Calculated properties

indium niobate in Pnc2 by r2SCAN => In a-axis RMS displacement at 298 K 0.062 angstrom, r.m.s. amplitude of vibration of indium parallel to the b axis at 298 K 0.067 angstrom, rms vibrational amplitude of indium in the c direction at 298 K 0.068 angstrom, Nb a-axis RMS displacement at 298 K 0.058 angstrom, r.m.s. amplitude of vibration of niobium parallel to the b axis at 298 K 0.059 angstrom, rms vibrational amplitude of niobium in the c direction at 298 K 0.063 angstrom
BaSnSi2O6 in Cmcm by r2SCAN => Ba a-axis RMS displacement at 298 K 0.088 angstrom, r.m.s. amplitude of vibration of barium parallel to the b axis at 298 K 0.088 angstrom, rms vibrational amplitude of barium in the c direction at 298 K 0.082 angstrom, Sn a-axis RMS displacement at 298 K 0.076 angstrom, r.m.s. amplitude of vibration of tin parallel to the b axis at 298 K 0.078 angstrom, rms vibrational amplitude of tin in the c direction at 298 K 0.083 angstrom
Ca2CrTaO6 in P21/c by r2SCAN+U => Ta a-axis RMS displacement at 298 K 0.052 angstrom, r.m.s. amplitude of vibration of tantalum parallel to the b axis at 298 K 0.051 angstrom, rms vibrational amplitude of tantalum in the c direction at 298 K 0.052 angstrom, O a-axis RMS displacement at 298 K 0.074 angstrom, r.m.s. amplitude of vibration of oxygen parallel to the b axis at 298 K 0.076 angstrom, rms vibrational amplitude of oxygen in the c direction at 298 K 0.076 angstrom
Sm2SnS5 in Pbam by r2SCAN => Sm a-axis RMS displacement at 298 K 0.097 angstrom, r.m.s. amplitude of vibration of samarium parallel to the b axis at 298 K 0.080 angstrom, rms vibrational amplitude of samarium in the c direction at 298 K 0.071 angstrom, Sn a-axis RMS displacement at 298 K 0.090 angstrom, r.m.s. amplitude of vibration of tin parallel to the b axis at 298 K 0.079 angstrom, rms vibrational amplitude of tin in the c direction at 298 K 0.073 angstrom
LiErS2 in R-3m by r2SCAN => rms vibrational amplitude of lithium in the c direction at 298 K 0.166 angstrom, root-mean-square displacement of lithium perpendicular to the c axis at 298 K 0.196 angstrom, rms vibrational amplitude of erbium in the c direction at 298 K 0.100 angstrom, root-mean-square displacement of erbium perpendicular to the c axis at 298 K 0.078 angstrom, rms vibrational amplitude of sulfur in the c direction at 298 K 0.090 angstrom, root-mean-square displacement of sulfur perpendicular to the c axis at 298 K 0.087 angstrom
MnAlGe in Pnma by r2SCAN => Mn a-axis RMS displacement at 298 K 0.080 angstrom, r.m.s. amplitude of vibration of manganese parallel to the b axis at 298 K 0.078 angstrom, rms vibrational amplitude of manganese in the c direction at 298 K 0.076 angstrom, Al a-axis RMS displacement at 298 K 0.093 angstrom, r.m.s. amplitude of vibration of aluminum parallel to the b axis at 298 K 0.091 angstrom, rms vibrational amplitude of aluminum in the c direction at 298 K 0.083 angstrom
KV5S8 in Cm by r2SCAN => S a-axis RMS displacement at 298 K 0.081 angstrom, r.m.s. amplitude of vibration of sulfur parallel to the b axis at 298 K 0.078 angstrom, rms vibrational amplitude of sulfur in the c direction at 298 K 0.084 angstrom
NaTiO(AsO4) in P21/c by r2SCAN => Na a-axis RMS displacement at 298 K 0.129 angstrom, r.m.s. amplitude of vibration of sodium parallel to the b axis at 298 K 0.094 angstrom, rms vibrational amplitude of sodium in the c direction at 298 K 0.177 angstrom, Ti a-axis RMS displacement at 298 K 0.075 angstrom, r.m.s. amplitude of vibration of titanium parallel to the b axis at 298 K 0.072 angstrom, rms vibrational amplitude of titanium in the c direction at 298 K 0.065 angstrom
YRh3Si2 in Imma by r2SCAN => Si a-axis RMS displacement at 298 K 0.058 angstrom, r.m.s. amplitude of vibration of silicon parallel to the b axis at 298 K 0.091 angstrom, rms vibrational amplitude of silicon in the c direction at 298 K 0.066 angstrom
Ti3Ta2C4 in C2/m by r2SCAN => Ti a-axis RMS displacement at 298 K 0.051 angstrom, r.m.s. amplitude of vibration of titanium parallel to the b axis at 298 K 0.052 angstrom, rms vibrational amplitude of titanium in the c direction at 298 K 0.051 angstrom, Ta a-axis RMS displacement at 298 K 0.050 angstrom, r.m.s. amplitude of vibration of tantalum parallel to the b axis at 298 K 0.048 angstrom, rms vibrational amplitude of tantalum in the c direction at 298 K 0.049 angstrom
Mg2PdO4 in Cmmm by r2SCAN => Mg a-axis RMS displacement at 298 K 0.077 angstrom, r.m.s. amplitude of vibration of magnesium parallel to the b axis at 298 K 0.078 angstrom, rms vibrational amplitude of magnesium in the c direction at 298 K 0.068 angstrom, Pd a-axis RMS displacement at 298 K 0.061 angstrom, r.m.s. amplitude of vibration of palladium parallel to the b axis at 298 K 0.051 angstrom, rms vibrational amplitude of palladium in the c direction at 298 K 0.047 angstrom
MgBeTe2 in I-42d by r2SCAN+rVV10 => rms vibrational amplitude of magnesium in the c direction at 298 K 0.130 angstrom, root-mean-square displacement of magnesium perpendicular to the c axis at 298 K 0.117 angstrom, rms vibrational amplitude of beryllium in the c direction at 298 K 0.114 angstrom, root-mean-square displacement of beryllium perpendicular to the c axis at 298 K 0.115 angstrom, rms vibrational amplitude of tellurium in the c direction at 298 K 0.106 angstrom, root-mean-square displacement of tellurium perpendicular to the c axis at 298 K 0.102 angstrom
cesium dithionate in P63mc by r2SCAN => rms vibrational amplitude of cesium in the c direction at 298 K 0.205 angstrom, root-mean-square displacement of cesium perpendicular to the c axis at 298 K 0.157 angstrom, rms vibrational amplitude of sulfur in the c direction at 298 K 0.161 angstrom, root-mean-square displacement of sulfur perpendicular to the c axis at 298 K 0.151 angstrom, rms vibrational amplitude of oxygen in the c direction at 298 K 0.202 angstrom, root-mean-square displacement of oxygen perpendicular to the c axis at 298 K 0.185 angstrom
In2SiO5 in Pnnm by r2SCAN => In a-axis RMS displacement at 298 K 0.080 angstrom, r.m.s. amplitude of vibration of indium parallel to the b axis at 298 K 0.070 angstrom, rms vibrational amplitude of indium in the c direction at 298 K 0.068 angstrom, Si a-axis RMS displacement at 298 K 0.069 angstrom, r.m.s. amplitude of vibration of silicon parallel to the b axis at 298 K 0.062 angstrom, rms vibrational amplitude of silicon in the c direction at 298 K 0.068 angstrom
CsAg4Cl7 in Immm by r2SCAN+rVV10 => Cl a-axis RMS displacement at 298 K 0.163 angstrom, r.m.s. amplitude of vibration of chlorine parallel to the b axis at 298 K 0.172 angstrom, rms vibrational amplitude of chlorine in the c direction at 298 K 0.150 angstrom
CaSn in Cmcm by r2SCAN => Ca a-axis RMS displacement at 298 K 0.110 angstrom, r.m.s. amplitude of vibration of calcium parallel to the b axis at 298 K 0.109 angstrom, rms vibrational amplitude of calcium in the c direction at 298 K 0.113 angstrom, Sn a-axis RMS displacement at 298 K 0.112 angstrom, r.m.s. amplitude of vibration of tin parallel to the b axis at 298 K 0.105 angstrom, rms vibrational amplitude of tin in the c direction at 298 K 0.098 angstrom